Computed values

[r2SCAN] La3Ni [No. 62]: electric field gradient (EFG) Vzz at nickel nuclei = 5.81 ×10²¹ V/m², EFG asymmetry (Ni) = 0.21, Ni quadrupolar coupling constant CQ (absolute value) = 22.8 MHz, Ni NQR frequency ν_NQR (highest line) = 11.5 MHz
[r2SCAN] BaCa3Al8 [No. 160]: electric field gradient (EFG) Vzz at barium nuclei = -1.56 ×10²¹ V/m², EFG asymmetry (Ba) = 0.00, Ba quadrupolar coupling constant CQ (absolute value) = 8.93 MHz, Ba NQR frequency ν_NQR (highest line) = 4.46 MHz
[r2SCAN] CuCN2 [No. 63]: electric field gradient (EFG) Vzz at copper nuclei = -8.76 ×10²¹ V/m², EFG asymmetry (Cu) = 0.12, Cu quadrupolar coupling constant CQ (absolute value) = 46.6 MHz, Cu NQR frequency ν_NQR (highest line) = 23.3 MHz, electric field gradient (EFG) Vzz at carbon nuclei = -3.76 ×10²¹ V/m², EFG asymmetry (C) = 0.25
[r2SCAN] Ti2Si2AsSe [No. 99]: electric field gradient (EFG) Vzz at selenium nuclei = 1.98 ×10²¹ V/m², EFG asymmetry (Se) = 0.00